First-principles data

Q: What does PET-OMat-S+D3(BJ) (machine-learned potential) give for monoclinic KInS (P2_1/m)?
A: The unit cell volume (Z = 2) is 177.4 Å³.

Task: estimate the r²SCAN result for tetragonal Pu2Ti2O5Se2 (I4/mmm).
Answer: cell volume V (Z = 2) 353.8 Å³

Task: estimate the r²SCAN result for orthorhombic Cs2CoO3 (Cmce).
Answer: unit cell volume 1038 Å³ and number of formula units Z 8

Q: What does PBE give for orthorhombic LaMnCo (Imma)?
A: The unit-cell volume is 208.6 Å³ and the number of formula units Z is 4.